{"compound": "CaTe3O8", "space_group": "P42/m", "method": "DD-r2SCANH with spin-orbit coupling", "minimum direct energy gap less the fundamental gap with the dielectric-dependent hybrid DD-r²SCANH [eV]": 0.06}
{"compound": "gallium phosphide", "method": "DD-r2SCANH with spin-orbit coupling", "minimum direct energy gap less the fundamental gap with the dielectric-dependent hybrid DD-r²SCANH [eV]": 0.66}
{"compound": "P-phase sodium niobate", "method": "DD-r2SCANH with spin-orbit coupling", "minimum direct energy gap less the fundamental gap with the dielectric-dependent hybrid DD-r²SCANH [eV]": 0.00}
{"compound": "Ba2WMoO8", "space_group": "I-4", "method": "DD-r2SCANH with spin-orbit coupling", "minimum direct energy gap less the fundamental gap with the dielectric-dependent hybrid DD-r²SCANH [eV]": 0.07}
{"compound": "VTaO5", "space_group": "P4/n, tetragonal", "method": "DD-r2SCANH with spin-orbit coupling", "minimum direct energy gap less the fundamental gap with the dielectric-dependent hybrid DD-r²SCANH [eV]": 0.14}
{"compound": "Sc2WO6", "space_group": "P42/mnm", "method": "DD-r2SCANH with spin-orbit coupling", "minimum direct energy gap less the fundamental gap with the dielectric-dependent hybrid DD-r²SCANH [eV]": 0.00}